DFT results

Calculations on MoGd₂O₆ (C2/c) with r²SCAN+U yield a Λ50 (r2SCAN+U phonon BTE, 300 K) of 25.8 nm, a four-phonon scattering fraction for heat-carrying modes at 300 K from the Boltzmann transport equation with r2SCAN+U of 5.0 % and a κL/κL,bulk for 50 nm grains at 300 K (r2SCAN+U) of 70.3 %.